Computed values

Formula  Space group  Method  Phonon mean free path at 50% cumulative lattice thermal conductivity at 300 K (BTE, r2SCAN+U) [nm]  4-phonon to total scattering rate ratio τ_4ph⁻¹/τ_tot⁻¹ for heat-carrying modes (phonon BTE, r2SCAN+U, 300 K) [%]
BaCuZnF₇  P2₁/c  r²SCAN+U  25.2  6.7